Calculated properties

tetragonal Nb4Rh5Ti (space group P4/mmm, no. 123) by r²SCAN → 3d-projected local density of states at the Fermi level per eV per titanium atom 0.73, 4d-projected local density of states at the Fermi level per eV per niobium atom 0.96, 4d-projected local density of states at the Fermi level per eV per rhodium atom 0.39
monoclinic Ag7La3Si4 (space group C2/m, no. 12) by r²SCAN → 5d-projected local density of states at the Fermi level per eV per lanthanum atom 0.55, 4f-projected local density of states at the Fermi level per eV per lanthanum atom 0.069, 4d-projected local density of states at the Fermi level per eV per silver atom 0.052, 3p-projected local density of states at the Fermi level per eV per silicon atom 0.34
hexagonal VGe2 (vanadium digermanide) (space group P6222, no. 180) by r²SCAN → 3d-projected local density of states at the Fermi level per eV per vanadium atom 0.98, 4s-projected local density of states at the Fermi level per eV per germanium atom 0.010, 4p-projected local density of states at the Fermi level per eV per germanium atom 0.058
tetragonal Ca2OSb2Sc2 (space group I4/mmm, no. 139) by r²SCAN → 3d-projected local density of states at the Fermi level per eV per calcium atom 0.54, 3d-projected local density of states at the Fermi level per eV per scandium atom 0.86, 5s-projected local density of states at the Fermi level per eV per antimony atom 0.004, 5p-projected local density of states at the Fermi level per eV per antimony atom 0.074, 2p-projected local density of states at the Fermi level per eV per oxygen atom 0.045